Within r2SCAN, HgIn₂SnI₄ in C2/m, no. 12 is found to have a cell volume V (16 atoms) of 617.0 Å³. Within r2SCAN+D4, CS₃Cl₄ in P1̄, no. 2 is found to have a unit cell volume of 457.6 Å³ and a number of formula units Z of 2. Within r2SCAN, Pd is found to have a unit cell volume (4 atoms) of 59.95 Å³. InGa3O6 in Cm was studied in PET-OMAD-S (machine-learned potential), where its unit cell volume equals 233.2 Å³ and its number of atoms in the cell equals 20. YGeSi in Cmcm, no. 63 was studied in HISS, where its conventional cell volume equals 247.2 Å³ and its number of formula units Z equals 4. Within rev-vdW-DF2, GaAlAsSb in R3m, no. 160 is found to have a volume of the unit cell (hexagonal axes) of 324.3 Å³ and a number of formula units Z of 3. C₃F₄ in Pbcn, no. 60 was studied in r2SCAN+rVV10, where its conventional cell volume (Z = 4) equals 317.5 Å³ and its volume per atom equals 11.34 Å³. Sr₂GaAl₂Ge in Pmm2, no. 25 was studied in PBEsol, where its cell volume V equals 153.5 Å³ and its number of formula units Z equals 1. Within r2SCAN, AgGaTe2 in I-42d is found to have a volume of the unit cell (16 atoms) of 491.0 Å³ and a volume per atom of 30.69 Å³. C3Si5 in R3m was studied in r2SCAN, where its unit cell volume (hexagonal axes) equals 297.6 Å³ and its number of formula units Z equals 3. NbWMo2S8 in Imm2 was studied in vdW-DF, where its conventional cell volume equals 484.8 Å³ and its number of formula units Z equals 2. Within MACE-MPA-0 (machine-learned potential), SrCuSn₃ in I4mm, no. 107 is found to have a unit cell volume (Z = 2) of 266.3 Å³. WSeS in P63mc was studied in HSE06+D3, where its cell volume (Z = 2) equals 106.6 Å³. Within PBEsol, zircon (ZrSiO₄) is found to have a unit cell volume of 262.1 Å³ and a number of atoms in the cell of 24. Au3Sn2Sb2 in P-1 was studied in OFR2, where its conventional cell volume equals 167.1 Å³ and its number of atoms in the cell equals 7. Within LDA, Mg₃P₂ in P3̄m1, no. 164 is found to have a cell volume V (5 atoms) of 95.10 Å³. Within r2SCAN, Ca3Pd6Al2 in Im-3m is found to have a unit cell volume of 859.3 Å³, a number of formula units Z of 4 and a volume per atom of 19.53 Å³. Within r2SCAN+U+rVV10, AgMnBr₆ in C2/m, no. 12 is found to have a unit cell volume (16 atoms) of 461.8 Å³. Within r2SCAN+U, MnFe₄W₃O₁₆ in C2, no. 5 is found to have a unit-cell volume of 524.2 Å³ and a number of formula units Z of 2. Ru2AlP in P4/mmm was studied in PET-MAD-S 1.6 (machine-learned potential), where its unit cell volume equals 50.93 Å³, its number of formula units Z equals 1 and its volume per atom equals 12.73 Å³. Within r2SCAN, Ca2Pt7CuP3 in I-4m2 is found to have a unit cell volume of 430.8 Å³, a number of atoms in the cell of 26 and a volume per atom of 16.57 Å³. Within r2SCAN, BaPdRuGe₂ in I4̄m2, no. 119 is found to have a cell volume of 217.4 Å³ and a number of atoms in the cell of 10. CsRbAg₄I₆ in Amm2, no. 38 was studied in PBEsol, where its volume of the conventional unit cell (24 atoms) equals 908.9 Å³. Within PBEsol, Mo₄ZnGaC₂ in P6̄m2, no. 187 is found to have a unit cell volume of 103.7 Å³, a number of formula units Z of 1 and a volume per atom of 12.97 Å³. Within EAM (force field), Pd2AuAg in Pmm2 is found to have a cell volume V of 63.19 Å³ and a number of formula units Z of 1. Within r2SCAN, K2YBiSe2S2 in P2/m is found to have a volume of the unit cell (8 atoms) of 226.3 Å³. Within PBEsol, Y₂ZrAs₃ in I4/mmm, no. 139 is found to have a cell volume (12 atoms) of 266.0 Å³. Within r2SCAN+D3(BJ), Sb4S3Se3 in P2/m is found to have a unit-cell volume of 261.4 Å³ and a number of formula units Z of 1. RbSmS₂ in R3̄m, no. 166 was studied in r2SCAN+rVV10, where its conventional cell volume (hexagonal axes) equals 338.0 Å³ and its number of formula units Z equals 3. AgCdGaF₆ in P3̄1c, no. 163 was studied in r2SCAN, where its unit cell volume (Z = 2) equals 259.0 Å³. Within r2SCAN+D3(BJ), SnGeS2Se2 in C2/m is found to have a unit cell volume of 279.5 Å³, a number of formula units Z of 2 and a volume per atom of 23.29 Å³. FeTaTe5 in Cmcm was studied in r2SCAN+rVV10, where its unit cell volume equals 755.7 Å³ and its number of formula units Z equals 4.